Q: What does HSE06 hybrid DFT give for MgCdZn₂S₄ (001) (I4̄2m) (outermost layer a half-occupied layer of Zn, subsurface 2 S, from the bulk band edges)?
A: The surface IP is 6.57 eV.